Calculated properties

tetragonal AlPS4 (space group P-42c) by r2SCAN+rVV10 and r2SCAN -> largest clamped film e31f 0.04 C/m², largest harvesting figure 0 GPa